[r²SCAN] NaLiSr2F6 [Fm-3m]: net moment per formula unit = 0.00 μB
[r²SCAN] L12 Fe3Ge: net moment per formula unit = 7.79 μB
[PBEsol+SOC] CuAcSO6 [#149] (remark: another spin order may be lower): net moment per formula unit = 2.00 μB
[PBE+U] CrEu3B7 [#63] (remark: another spin order may be lower): net moment per formula unit = 19.57 μB
[r²SCAN] SnGa2CdAs4 [#121]: net moment per formula unit = 0.00 μB
[r²SCAN+rVV10] Sn4Sr3Te7 [#146]: net moment per formula unit = 0.00 μB
[r²SCAN+rVV10] ScZn2Te4 [#12]: net moment per formula unit = 0.00 μB
[r²SCAN+rVV10] NaCl-type stannous sulfide: net moment per formula unit = 0.00 μB
[r²SCANh] C16 NiZr2: net moment per formula unit = 0.00 μB
[PBEsol] ScHfTi [P63/mmc]: net moment per formula unit = 0.00 μB
[r²SCAN+U] MnSeO3·H2O [#40]: net moment per formula unit = 0.00 μB
[r²SCAN] Ag2Pd2Li [#194]: net moment per formula unit = 0.00 μB
[LAK] CoIrSc2 [#225]: net moment per formula unit = 0.23 μB
[r²SCAN+rVV10] RhSiSe [#198]: net moment per formula unit = 0.00 μB
[WC] InFeTa2O8 [Cm] (remark: another spin order may be lower): net moment per formula unit = 5.00 μB
[PBE+U] La2NiO4 [Cmce]: net moment per formula unit = 0.00 μB
[PBEsol] Ni2PdPt2Co3 [#47] (remark: another spin order may be lower): net moment per formula unit = 8.08 μB
[r²SCAN] Cu2Pt3Fe [#65] (remark: other calculations of this phase find no net moment): net moment per formula unit = 4.32 μB
[r²SCAN+rVV10] Cs3Si5H [P63/mmc]: net moment per formula unit = 0.00 μB
[r²SCAN] Hg2Ag2Na8S7 [#42]: net moment per formula unit = 0.00 μB
[HSEsol] Li7MgCd4AlGe3O16 [P1]: net moment per formula unit = 0.00 μB
[r²SCAN] Tl4BaRb [#191]: net moment per formula unit = 0.00 μB
[HSE06] AlLaCaGeN4 [#4]: net moment per formula unit = 0.00 μB
[PBE+U] Mg2Co2Nb2O9 [P-3c1] (remark: another spin order may be lower): net moment per formula unit = 6.0 μB
[r²SCAN] TlPbN3O6 [#1]: net moment per formula unit = 0.00 μB
[r²SCAN+rVV10] Tl6ThI10 [C2/m]: net moment per formula unit = 0.00 μB
[r²SCAN] GdLa2O3 [#164]: net moment per formula unit = 0.00 μB
[vdW-DF-cx] PtV2HfS8 [#12] (remark: another spin order may be lower): net moment per formula unit = 1.92 μB
[r²SCAN+rVV10] magnesium indium telluride [#121]: net moment per formula unit = 0.00 μB
[r²SCAN+rVV10] K2Cu2PaTe4 [C2/m]: net moment per formula unit = 0.00 μB
[r²SCAN+rVV10] BeIn2At4 [Fddd]: net moment per formula unit = 0.00 μB
[optB86b-vdW] Ge2Se3 [#166]: net moment per formula unit = 0.00 μB